DFT results

Crystal & Functional & Electron barrier from In2Se3-down into MoSe2 [eV] \\
\hline
MoSe2/In2Se3-down bilayer & r2SCAN+rVV10 with HSE06 band edges & 0.167 \\